Computed values

r2SCAN predicts that lithium barium arsenide (LiBaAs) (P-6m2, #187) has a unit cell volume of 81.57 Å³ and a number of atoms in the cell of 3.

LDA gives InGa2P2Sb (Imm2, #44) a unit cell volume of 285.9 Å³, a number of formula units Z of 2 and a volume per atom of 23.83 Å³.

PET-OMat-S (machine-learned potential) gives LiZr2NiIn intermetallic (Cmmm, #65) a unit cell volume of 372.4 Å³ and a number of formula units Z of 4.

r2SCAN predicts that Mg2HfZr7Zn2 intermetallic (I4mm, #107) has a unit-cell volume (24 atoms) of 522.4 Å³ and a volume per atom of 21.77 Å³.

GFN1-xTB (tight binding) gives SiGe (Pmma, #51) a unit cell volume of 92.42 Å³ and a number of formula units Z of 2.

r²SCAN+rVV10 predicts that La3FeIn intermetallic (P4mm, #99) has a conventional cell volume (5 atoms) of 143.2 Å³.

PBEsol gives TiCo intermetallic (P4/nmm, #129) a unit cell volume (Z = 2) of 52.16 Å³.

HSE06 gives GaAl3P2As2 (Amm2, #38) a cell volume V of 345.6 Å³ and a number of formula units Z of 2.

r²SCAN+rVV10 gives ZnInAsTe (R3m, #160) a unit-cell volume (hexagonal axes, Z = 3) of 338.9 Å³ and a volume per atom of 28.24 Å³.

HSE06 gives OsGa2 intermetallic (Fddd, #70) a unit-cell volume of 338.4 Å³ and a number of formula units Z of 8.

PBEsol predicts that CdY2Ag intermetallic (Fm-3m, #225) has a unit cell volume (16 atoms) of 384.4 Å³.

PBEsol predicts that CaMnCoP2 (I-4m2) has a volume of the conventional unit cell of 140.1 Å³ and a number of formula units Z of 2.

PBE predicts that YPt2Al2 intermetallic (P4/nmm, #129) has a unit cell volume (Z = 2) of 184.9 Å³.

PBE+D3(BJ) predicts that YTaBr7Cl (P1, #1) has a volume of the conventional unit cell (Z = 1) of 320.9 Å³.

rev-vdW-DF2 gives GeBr4 (I-42m, #121) a unit cell volume (10 atoms) of 341.5 Å³.

r2SCAN predicts that IrRh intermetallic (P4/mmm, #123) has a cell volume V of 28.03 Å³ and a number of atoms in the cell of 2.